Computed values

Q: What does SevenNet-l3i5 (machine-learned potential) give for Ta2Os (space group P-3m1)?
A: The E_f is -0.30 eV per atom.

Task: estimate the r2SCAN+rVV10 result for Y2AlTe (space group Cmcm).
Answer: D(EF) with spin-orbit interaction 0.60 per eV per atom